Computed values

crystal	space group	method	result
Ca2SiO4	P21/m	r2SCAN	distance between the nearest silicon and oxygen atoms 1.62 Å; distance between the nearest calcium and oxygen atoms 2.29 Å
RhCaLiF₆	P3̄1c	r2SCAN	distance between the nearest rhodium and fluorine atoms 1.98 Å; distance between the nearest lithium and fluorine atoms 2.02 Å; distance between the nearest calcium and fluorine atoms 2.27 Å
IrRhPdO₆	P3̄1c	r2SCAN	distance between the nearest iridium and oxygen atoms 1.95 Å; distance between the nearest rhodium and oxygen atoms 1.97 Å; distance between the nearest palladium and oxygen atoms 2.09 Å
Cu₃NiLa₂	Pmm2	r2SCAN	distance between the nearest nickel and copper atoms 2.43 Å; nearest-neighbour Cu–Cu distance 2.45 Å; distance between the nearest lanthanum and nickel atoms 3.04 Å; distance between the nearest lanthanum and copper atoms 3.06 Å
MgLa₃	C2/m	r2SCAN	nearest-neighbour La–La distance 3.45 Å; distance between the nearest lanthanum and magnesium atoms 3.49 Å
C₁₀H₁₂N₂O₆S₂	P2₁/c	r2SCAN+rVV10	distance between the nearest hydrogen and nitrogen atoms 1.03 Å; distance between the nearest carbon and hydrogen atoms 1.08 Å; nearest-neighbour C–C distance 1.37 Å; distance between the nearest oxygen and sulfur atoms 1.46 Å
Pd3BiP	Pnma	r2SCAN	distance between the nearest palladium and phosphorus atoms 2.36 Å; distance between the nearest palladium and bismuth atoms 2.86 Å
Sr2Ca2Bi2S	I4/mmm	r2SCAN+rVV10	distance between the nearest calcium and sulfur atoms 2.60 Å; distance between the nearest strontium and sulfur atoms 3.02 Å; distance between the nearest strontium and bismuth atoms 3.37 Å
Al₄CdP₄Se	R3m	r2SCAN	distance between the nearest aluminum and phosphorus atoms 2.38 Å; distance between the nearest aluminum and selenium atoms 2.39 Å; distance between the nearest cadmium and phosphorus atoms 2.49 Å
AgCu₃	P1̄	r2SCAN	nearest-neighbour Cu–Cu distance 2.51 Å; distance between the nearest copper and silver atoms 2.61 Å
CdI2-type GeI₂	P3̄m1	r2SCAN+rVV10	distance between the nearest germanium and iodine atoms 3.00 Å
ZrCuGe	P4/nmm	r2SCAN	distance between the nearest copper and germanium atoms 2.49 Å; distance between the nearest zirconium and germanium atoms 2.79 Å